First-principles data

crystal & space group & system & expt. & theory & result \\
\hline
titanium diselenide (TiSe$_2$) & Pbcn & at the lattice parameters of PbSe$_2$ & unstrained TiSe2 (P-3m1): refractive index 5.92 & hybrid DFT (HSE06) & absorption edge at α = 10 μm⁻¹ 1.585 eV; reflectance (589 nm) 42.30 %; n(589 nm) 3.824; n(193 nm) 0.923; imaginary part of the refractive index at 193 nm 1.238 \\
Rh4Zn3Ga & P4/mmm & - & - & DFT (r2SCAN) & unscreened Drude plasma energy 6.65 eV; position of the lowest plasmon resonance 16.01 eV; solar absorptance α$_s$ (opaque) 39 %; light transmittance τ$_v$ of a 10 nm layer 29 %; spectral width of the indefinite-permittivity range 0.00 eV; absorptive part ε$_2$ of the interband dielectric function averaged from 800 to 2500 nm 13 \\